crystal & space group & system & functional & remark & result \\
\hline
La6Co2Cu & Immm & - & r²SCAN & - & mean Bader effective charge Q$_B$ of La 0.73 e; mean Bader effective charge Q$_B$ of Co -1.45 e; mean Bader effective charge Q$_B$ of Cu -1.49 e \\
trigonal dysprosium trihydride & - & free holes & r2SCAN + SOC & The undoped crystal's own electrons and holes change the coefficient by 10 μV/K or more up to 10¹⁹ per cm³ at 300 K, up to 10¹⁹ at 600 K and up to 10²⁰ at 900 K, and the second set's often at heavier doping and lower temperature too. Those values hang on the gap, and on giving electrons and holes the same relaxation time. r2SCAN can close a real gap. In the DFT code and without spin-orbit coupling, HSE06 gives these bands a gap of 0.22 eV & maximum S²σ/τ at 300 K 2.0 ×10¹⁰ W/(m K² s); maximum S²σ/τ at 600 K 6.1 ×10¹⁰ W/(m K² s); maximum S²σ/τ at 900 K 11 ×10¹⁰ W/(m K² s) \\
Cr$_2$S$_2$Se$_2$Zn & F-43m & - & r²SCAN & - & m$_e$* (DOS) 1.5 m₀; effective density of states at the conduction band edge at 300 K 4.7e+19 cm⁻³; ΔE to next CB (same spin) 0.00 eV; hole mass 1.7 m₀; density of states effective mass of holes 3.5 m₀; valence band effective density of states N$_v$ at 300 K 1.6e+20 cm⁻³ \\
WMo2Tc3Al & P4/mmm & (107) surface & r²SCAN & - & surface energy σ 2.92 J/m² \\
C$_{44}$H$_{32}$ & P-1 & - & r2SCAN+rVV10 & - & m$_e$* (DOS) 2.4 m₀; effective density of states at the conduction band edge at 300 K 9.4e+19 cm⁻³; energy separation between the two lowest conduction bands 0.70 eV; hole mass 1.7 m₀; density of states effective mass of holes 4.0 m₀; valence band effective density of states N$_v$ at 300 K 2e+20 cm⁻³ \\
As$_2$HfMn$_2$ & I4/mmm & - & vdW-DF-cx & - & near-Fermi-level density of states (DOS, window half-width ≈ 0.4 eV) 0.815 states/eV per atom \\
Zr6GeSb2 & P-62m & - & r²SCAN & metallic, and in good metals electrons carry most of the heat & bulk-to-shear modulus ratio 1.93; compressional wave velocity 5.32 km s⁻¹; shear wave velocity 2.95 km s⁻¹; average speed of sound 3.28 km s⁻¹; Debye temperature 349 K; minimum lattice contribution to the thermal conductivity 0.80 W/m·K \\
YIr3B2 & P6/mmm & - & r²SCAN & - & electron-phonon interaction constant λ$_{el}$-ph 0.98; percentage of the electron-phonon coupling constant λ from the three lowest branches 65 %; SC transition temperature (Tc) 5.9 K; superconducting critical temperature T$_c$ (anisotropic calculation) 7.3 K; superconducting transition temperature from the McMillan formula 6.5 K; Allen–Dynes T$_c$ 6.9 K \\
copper cadmium germanium selenide & Pmn2$_1$ & - & r²SCAN & - & Cu-projected mean phonon frequency 117 cm-1; Cd-projected mean phonon frequency 95 cm-1; Ge-projected mean phonon frequency 192 cm-1; Se-projected mean phonon frequency 155 cm-1 \\
MgPd$_2$Pt$_4$ & C2/m & - & r²SCAN & - & mean imaginary part of the interband dielectric function from 800 to 2500 nm 80 \\
C$_6$H$_{16}$Cl$_2$GeP$_2$ & C2/c & - & r2SCAN+rVV10 & - & 44 component of the elastic stiffness tensor in Voigt notation 7.0 GPa; 55 component of the elastic stiffness tensor in Voigt notation 6.9 GPa; 66 component of the elastic stiffness tensor in Voigt notation 6.4 GPa; 15 component of the elastic stiffness tensor in Voigt notation -3.3 GPa; 25 component of the elastic stiffness tensor in Voigt notation -0.2 GPa; 35 component of the elastic stiffness tensor in Voigt notation -3.2 GPa \\
H$_4$K$_2$N$_2$O$_2$Si & P2$_1$/c & conduction-band electrons & r2SCAN + SOC & - & maximum S²σ/τ at 300 K 2.9 ×10¹⁰ W/(m K² s); maximum S²σ/τ at 600 K 8.0 ×10¹⁰ W/(m K² s); maximum S²σ/τ at 900 K 15 ×10¹⁰ W/(m K² s) \\
CdP$_4$Si$_2$Zn & I-4 & copper on the zinc site (Cu$_{\mathrm{Zn}}$) & the study of a defect (r2SCAN, along one configuration coordinate) & - & FWHM of the defect emission band at 300 K 0.16 eV \\
NdPS & Pnma & chlorine on the sulfur site (Cl$_{\mathrm{S}}$), direct coordinates 0.48 0.25 0.69, Wyckoff symbol 4c & DD-RSH-CAM & 4f levels left out & (0/1+) level relative to the valence band maximum 0.76 eV; (0/1+) level's depth below the conduction band minimum 0.02 eV \\
C$_6$H$_2$N$_2$S$_2$ & P-1 & - & r2SCAN+rVV10 & - & mean Bader effective charge Q$_B$ of C 0.23 e; mean Bader effective charge Q$_B$ of H 0.18 e; mean Bader effective charge Q$_B$ of N -1.28 e; mean Bader effective charge Q$_B$ of S 0.42 e \\
Ni$_5$Ti & Cmmm & - & SOGGA & - & enthalpy of formation -0.31 eV per atom \\